Calculated properties

According to r²SCAN+U+rVV10, Fe$_{3}$(H$_{2}$PO$_{4}$)(PO$_{4}$)(OH)$_{5}$·H$_{2}$O (space group Cm) has a unit-cell volume of 513.0 Å³ and a number of atoms in the cell of 56. At the optB88-vdW level, ilmenite-type MgGeO$_{3}$ shows a volume of the conventional unit cell (hexagonal axes, 30 atoms) of 306.5 Å³. According to PET-OMat-S (machine-learned potential), Na$_{4}$PdAu$_{3}$Pb$_{4}$ (space group C222) has a cell volume of 594.7 Å³, a number of formula units Z of 2 and a volume per atom of 24.78 Å³. At the r²SCAN+rVV10 level, Ca$_{3}$Ni (space group Cmcm) shows a unit cell volume (Z = 4) of 481.0 Å³. At the HSE06 level, Zn(CN)$_{2}$ (space group P4$_{2}$nm) shows a unit-cell volume of 209.2 Å³ and a number of formula units Z of 2. According to r²SCAN, Lu$_{7}$Ag$_{4}$Cu$_{3}$S$_{14}$ (space group P3) has a unit cell volume of 592.5 Å³, a number of formula units Z of 1 and a volume per atom of 21.16 Å³. According to MACE-MPA-0 (machine-learned potential), Mg$_{2}$CdO$_{3}$ (space group P$\bar{6}$m2) has a conventional cell volume of 158.9 Å³ and a number of formula units Z of 2. According to PBEsol, TiNi$_{6}$Al (space group P4/mmm) has a unit cell volume of 88.48 Å³ and a number of atoms in the cell of 8.